First-principles data

Calculations on BiSbGeO5 (Cm) with DFT (PBEsol) yield a unit cell volume (Z = 4) of 458.6 Å³.
Calculations on CsMoCl4 (P4/mmm) with r²SCAN+U+rVV10 yield a unit cell volume of 192.3 Å³ and a number of formula units Z of 1.